Simulation summary

According to PBEsol, O3RuSr (Imma, no. 74) has a total spin moment of 1.80 μB/formula unit. According to r2SCAN, CuSb2Ti8 (C2/m, no. 12) has a total spin moment of 0.00 μB/formula unit. According to r2SCAN, Ir5NbSn2 (I4/mmm, no. 139) has a total spin moment of 0.00 μB/formula unit. According to r2SCAN, TiTa2O6 (P42/mnm) has a total spin moment of 0.00 μB/formula unit. At the PBEsol level, Bi4CoMn (P2/m, no. 10) (remark: another spin order may be lower) shows a total spin moment of 2.73 μB/formula unit. At the r2SCAN+rVV10 level, WIrCo2 (Cmcm) (remark: other calculations of this phase find no net moment) shows a total spin moment of 1.67 μB/formula unit. At the r2SCAN level, Sr4CoSbO8 (Cmmm) shows a total spin moment of 0.00 μB/formula unit. According to r2SCAN+rVV10, Fe3GeTe2 (P63/mmc, no. 194) has a total spin moment of 6.95 μB/formula unit.